Calculations on the nickel oxide Ni<sub>2</sub>O<sub>3</sub> (R-3c) with r2SCAN yield a unit-cell volume (hexagonal axes) of 267.0 Å³ and a number of formula units Z of 6.
Calculations on Cd2GaNbO6 (P21/c) with r2SCANh yield a unit-cell volume of 223.2 Å³ and a number of formula units Z of 2.